Formula  Symmetry  Functional  Mean linear thermal expansion coefficient at 300 K [10⁻⁶/K]  Mean Grüneisen parameter at 300 K  Heat capacity at constant pressure at 300 K [J/(mol K)]  Entropy at 298.15 K [J/(mol K)]  measured
Cd₃MgTe₄  Cm, no. 8  PET-OMAD-S (machine-learned potential)  4.195  0.413  193.44  366.24  -
rock-salt CaSe  -  LDA  13.62  1.454  48.20  67.82  heat capacity = 11.5 cal/(mol K) (298.15 K), standard entropy = 67 J/(mol K) (B1, 298.15 K)
MgSe₄Zn₃  Cm, no. 8  PET-OMAD-S (machine-learned potential)  7.104  0.724  188.88  290.64  -
zinc-blende ZnS  F-43m  PBE  7.942  0.886  45.68  60.38  linear thermal expansion coefficient = 7 10⁻⁶/K (m-ZnS grade), Grüneisen parameter = -0.14 (zincblende, low-temperature limit, from thermal expansion), heat capacity = 45.8 J/(mol K) (cubic, 300 K), standard entropy = 57.7 J/(mol K) (cubic, 298 K)